Formula & Space group & Theory & Result \\
\hline
WOBr$_{4}$ & I4, #79 & r²SCAN & conventional cell volume (12 atoms) 339.0 Å³ \\
MgGeO$_{3}$ & Pbca, #61 & r²SCAN+D3(BJ)-ATM & cell volume (Z = 16) 893.9 Å³ \\